First-principles data

Formula & Symmetry & Method & Result \\
\hline
monoclinic Ga4P3As & #6 & PET-MAD-S 1.6+D3(BJ) (machine-learned potential) & volume of the conventional unit cell 164.3 Å³; number of formula units Z 1 \\
trigonal BaGa3Au2 & #164 & r2SCAN meta-GGA & volume of the conventional unit cell (Z = 1) 134.5 Å³ \\
Zr2CS & R-3m & r2SCAN meta-GGA & volume of the conventional unit cell (hexagonal axes) 187.8 Å³; number of formula units Z 3 \\
orthorhombic PtCuS2 & #53 & PET-OMAD-S (machine-learned potential) & volume of the conventional unit cell 141.7 Å³; number of formula units Z 2 \\
cubic HGaO2 & #198 & r2SCAN meta-GGA & volume of the conventional unit cell 120.1 Å³; number of formula units Z 4 \\
hexagonal WC & #187 & MS2 & volume of the conventional unit cell 20.60 Å³; number of atoms in the cell 2 \\
TaNb2W3 & Pm & DFT (PBEsol) & volume of the conventional unit cell (Z = 1) 98.95 Å³ \\
hexagonal Pd2Cu3In & #189 & AM05 & volume of the conventional unit cell 84.43 Å³; number of formula units Z 1 \\
monoclinic HfTiTe3 & #11 & r2SCAN meta-GGA & volume of the conventional unit cell (Z = 2) 268.9 Å³ \\
monoclinic In5GaSbPAs4 & #6 & DFT (PBE) & volume of the conventional unit cell 349.8 Å³; number of formula units Z 1 \\
orthorhombic W3Te3Se2S & #58 & r²SCAN+rVV10 & volume of the conventional unit cell 822.6 Å³; number of formula units Z 4 \\
Sr2CuPaO6 & P21/c & r2SCAN meta-GGA & volume of the conventional unit cell (20 atoms) 290.6 Å³ \\
tetragonal Hf2Zr8CuAu & #139 & SevenNet-0 (machine-learned potential) & volume of the conventional unit cell 520.7 Å³; number of atoms in the cell 24; volume per atom 21.70 Å³ \\
tetragonal ordered Hf0.5Ti0.5O2 & #119 & PET-MAD-S 1.6 (machine-learned potential) & volume of the conventional unit cell 152.5 Å³; number of atoms in the cell 12; volume per atom 12.71 Å³ \\
orthorhombic LiCaGa & #62 & DFT (PBEsol) & volume of the conventional unit cell 263.6 Å³; number of atoms in the cell 12 \\
BaTaO3 & Pm-3m & DFT (PBE) & volume of the conventional unit cell 69.66 Å³; number of atoms in the cell 5 \\
orthorhombic Mo2SiP & #31 & HSE06 hybrid DFT & volume of the conventional unit cell (8 atoms) 115.1 Å³ \\
Hg4SSeTe2 & Fmm2 & DFT (PBEsol) & volume of the conventional unit cell 985.7 Å³; number of formula units Z 4; volume per atom 30.80 Å³ \\
FeVWO7 & R3 & r²SCAN+U & volume of the conventional unit cell (hexagonal axes) 537.0 Å³; number of atoms in the cell 30 \\
tetragonal Li2NiSi & #131 & r2SCAN meta-GGA & volume of the conventional unit cell 91.04 Å³; number of atoms in the cell 8 \\
cubic Ba2UNiO6 & #225 & CHGNet 0.3.0 (machine-learned potential) & volume of the conventional unit cell (40 atoms) 595.3 Å³ \\
monoclinic C6H16Cl2N4O10 & #14 & r²SCAN+rVV10 & volume of the conventional unit cell 667.3 Å³; number of formula units Z 2 \\
trigonal Al3CO2 & #143 & r²SCAN+rVV10 & volume of the conventional unit cell 745.2 Å³; number of atoms in the cell 72; volume per atom 10.35 Å³ \\
A15 Cr3Ir & - & revPBE+D3 & volume of the conventional unit cell (Z = 2) 97.68 Å³ \\